DFT results

| Formula | Space group | Case | Theory | Result |
|---|---|---|---|---|
| InNpO4 | Cmmm, orthorhombic | - | r²SCAN shifted to the HSE06 gap | refractive index at long wavelengths 2.14; electronic permittivity 4.57; refractive index at 589 nm 2.23; birefringence at long wavelengths 0.392; birefringence at 589 nm 0.536; Abbe number 12 |
| SrCa3Pd | Pm-3m, cubic | - | r²SCAN | net moment 0.07 μB per atom |
| matlockite-type SrBrF | - | free holes | r²SCAN+SOC | Seebeck coefficient at 300 K (doping 1e+18 per cm³) 654 μV/K; Seebeck coefficient at 300 K (doping 1e+19 per cm³) 457 μV/K; Seebeck coefficient at 300 K (doping 1e+20 per cm³) 268 μV/K; Seebeck coefficient at 300 K (doping 1e+21 per cm³) 120 μV/K |
| EuOBr | P4/nmm, tetragonal | - | r²SCAN+rVV10 | elastic constant (C11) 143 GPa; elastic constant (C12) 37.9 GPa; elastic constant (C13) 26.3 GPa; elastic constant (C33) 24.5 GPa; elastic constant (C44) 25.0 GPa; elastic constant (C66) 41.7 GPa |